Zn2HgS2Se in Imm2 by SevenNet-0+D3(BJ) (machine-learned potential) => cell volume 269.5 Å³, number of atoms in the cell 12
Co5Pd in P-3m1 by DFT-PBEsol => conventional cell volume (6 atoms) 67.62 Å³
BiTlO2 in Pmma by r2SCAN+rVV10 => unit-cell volume 160.0 Å³, number of atoms in the cell 8
SnTi2Si3C6 in P1 by HSEsol => unit cell volume 145.7 Å³, number of formula units Z 1
MnCuSb in I-4m2 by MACE-MPA-0 (machine-learned potential) => unit cell volume (Z = 2) 114.2 Å³
SnCr3N in Pm-3m by SevenNet-l3i5 (machine-learned potential) => cell volume (5 atoms) 61.18 Å³, volume per atom 12.24 Å³
PtMo in Pmma by vdW-DF3-opt1 => volume of the unit cell (Z = 2) 60.21 Å³, volume per atom 15.05 Å³
CuAlF2Cl2 in P4mm by PBE+D3(BJ) => conventional cell volume (Z = 1) 102.1 Å³, volume per atom 17.01 Å³
Zn2SrGe2 in P4/nmm by DFT-PBEsol => unit cell volume 197.2 Å³, number of formula units Z 2
FeCr3 in Cmcm by PET-OMat-S (machine-learned potential) => volume of the unit cell (Z = 4) 183.0 Å³, volume per atom 11.44 Å³
Ir6Hf3ScY2 in Immm by DFT-HSE06 => conventional cell volume (Z = 2) 430.6 Å³
ZrSiC2 in Pmn21 by PET-MAD-S 1.6 (machine-learned potential) => cell volume (8 atoms) 94.83 Å³, volume per atom 11.85 Å³
Sn in Pm-3m by PET-OMAD-S (machine-learned potential) => volume of the unit cell 27.82 Å³, number of atoms in the cell 1
PaBiS3 in P21/m by r2SCAN+rVV10 => unit cell volume (Z = 2) 246.1 Å³, volume per atom 24.61 Å³
Ni6AgCu in C2/m by DFT-HSE06 (remark: doubtful) => conventional cell volume 202.0 Å³, number of atoms in the cell 16, volume per atom 12.62 Å³
K4Rb4SeS3 in Pm by r2SCAN+D3(BJ)-ATM => cell volume 391.3 Å³, number of atoms in the cell 12